| Crystal | Space group | System | Method | Result |
|---|---|---|---|---|
| Mn2CoAl | F-43m | +1.5% biaxial strain in the (110) plane | MACE-MPA-0 (machine-learned potential) | volume per atom 12 A^3/atom |
| V2MoAu | P4/nmm | - | r²SCAN | density of states at the Fermi level 0.68 per eV per atom |
| TlAgUS3 | Cmcm | - | r2SCAN+rVV10 | electron effective mass along a 1.9 mₑ; b-axis electron effective mass 14 mₑ; c-axis electron effective mass 18 mₑ |
| Ti2TaAl | P4/mmm | - | PBEsol+DMFT | largest paramagnetic-state d-shell local moment at long times 0.140 μ_B; largest equal-time local magnetic moment of any d shell 1.639 μ_B; m*/m_band 1.120 |
| Ca2CdSnCl8 | P2/m | - | r2SCAN+rVV10 | DOS effective mass md* of the conduction band 3.2 mₑ; effective density of states at the conduction band edge at 300 K 1.4e+20 per cm³; splitting between the lowest and second-lowest conduction bands 0.01 eV; valence-band hole effective mass 1.3 mₑ; mdh* 1.8 mₑ; hole effective density of states (Nv) at 300 K 5.9e+19 per cm³ |
| PtS(100) [P4_2/mmc] grown on CaAgAs(0001) [P-62m] | - | - | r2SCAN+rVV10 | separation work 1.94 J/m^2; shortest interatomic distance across the interface 2.41 angstrom; interfacial dipole 2.36 eV |
| ReAuGa2 | Pmma | - | GGA-PBEsol | N(E) within ~0.4 eV of EF 0.456 states/eV per atom |
| VNiRuPt | Pmmm | - | r²SCAN | ΔEf -0.3 eV per atom |
| Na3CePu2Se6 | C2/m | - | r2SCAN+rVV10 | average volume of sodium atoms by Bader partitioning 9.7 Å^3; average volume of cerium atoms by Bader partitioning 21.1 Å^3; average volume of plutonium atoms by Bader partitioning 21.6 Å^3; average volume of selenium atoms by Bader partitioning 37.9 Å^3 |
| Co2FeRuS5 | Pca2_1 | - | r2SCAN+rVV10 | largest atomic magnetic moment 3.05 μ_B; magnetic polarization J 0.00 T; min(E_non-FM) − EFM -129 meV per magnetic atom |
| Ta2NiGe | P2_1/m | - | r²SCAN | unscreened free-carrier plasma energy ħω_p 3.76 eV; minimum Drude plasma frequency over polarization directions 3.24 eV; first (lowest) plasmon energy 19.22 eV; solar-weighted absorptance of an optically thick sample 46 %; luminous transmittance of a 10 nm thick film 26 %; bandwidth of hyperbolic dispersion 0.00 eV |
| RuIr2AgCu4 | R-3m | - | PBEsol+DMFT | theoretical band gap 0.0 eV |